At the r²SCAN level, KEuPO$_4$ (Pnma, No. 62) shows a Eu local moment of 6.80 Bohr magnetons. According to r2SCAN+U, Y$_2$NiRhO$_6$ (P2$_1$/c, No. 14) (T/K = 300) has a median mean free path (MFP) of heat-conducting phonons of 38 nm, a median group velocity of heat-carrying phonons of 3.1 km s⁻¹ and a median relaxation time of heat-carrying phonons of 8.5 ps.